Simulation summary

[DFT-HSE06] potassium hexafluorotitanate (K2TiF6) (P63mc, No. 186): calculated band gap Eg = 7.21 eV
[DFT-HSE06] TlNaPo (P4/nmm, No. 129): calculated band gap Eg = 1.18 eV
[HSE06+D3(BJ)] C8H8BrNS2 (P21, No. 4): calculated band gap Eg = 2.28 eV
[DFT-r2SCAN] ordered Si0.5Ge0.5Cl2 (Pmn21, No. 31), +3% biaxial strain in the (100) plane, other dimensions held: calculated band gap Eg = 2.24 eV